Compound, Functional, Remark, Work of separation [J/m2]
Nb₄AlC₃ (0001) (P6₃/mmc) on a Zr₃N₄ (100) (Pnma) substrate, r²SCAN+rVV10, this method failed a lab check: work of separation, 3.27